* Fm-3m Pd(111) on I222 Ag2BaSnSe4(010): r²SCAN+rVV10 with HSE06 band edges (remark: this method failed a lab check: a barrier's change between two metals on one substrate) n-type Schottky barrier height 0.906 eV, p-type Schottky barrier height -0.0329 eV
* GdB6 contact to Si(100): r²SCAN with HSE06 band edges (remark: this method failed its lab check; 4f levels left out) n-type Schottky barrier height 0.21 eV, p-type Schottky barrier height 0.91 eV
* cubic TiN(100) contact to rhombohedral RbLaSe2(10-14): r²SCAN+rVV10 with HSE06 band edges (remark: this method failed a lab check: a barrier's change between two metals on one substrate) n-type Schottky barrier height 0.659 eV, p-type Schottky barrier height 2.21 eV
* hexagonal NbB2(0001) contact to trigonal CaZn2P2(0001): r²SCAN+rVV10 with HSE06 band edges (remark: this method failed a lab check: a barrier's change between two metals on one substrate) n-type Schottky barrier height 0.605 eV, p-type Schottky barrier height 0.891 eV